Calculated properties

GeHfMn [P-62m] by r2SCAN → magnetization 0.66 T, Fermi-level spin polarization -2 %
BaRh2Zn [R-3m], (11-20) surface, 8.8 Å film by r2SCAN+SOC (remark: doubtful) → vacuum work function 3.3 eV
TaWO4 [Cmmm] by r2SCAN+U → compression modulus 235 GPa
YbPt3Ga2 [P6/mmm] by r2SCAN → width of the hyperbolic frequency range 0.00 eV, mean interband ε″ (800–2500 nm) 47